First-principles data

monoclinic C2H10CdCl4N2 [P21/c, No. 14]
functional: r²SCAN+rVV10 shifted to the HSE06 gap
refractive index at long wavelengths: 1.71
electronic permittivity: 2.91
refractive index at 589 nm: 1.73
birefringence at long wavelengths: 0.019
birefringence at 589 nm: 0.020
Abbe number: 42